Calculated properties

TiNb6Al [R-3m] was studied in r²SCAN with the coupling to phonons, where its Sommerfeld coefficient γ in r2SCAN equals 43.01 mJ/(mol K²). ZrTi2Co [Cmcm] was studied in r²SCAN with the coupling to phonons, where its Sommerfeld coefficient γ in r2SCAN equals 23.71 mJ/(mol K²). Hf4ON [P21/c] was studied in r²SCAN with the coupling to phonons, where its Sommerfeld coefficient γ in r2SCAN equals 8.54 mJ/(mol K²).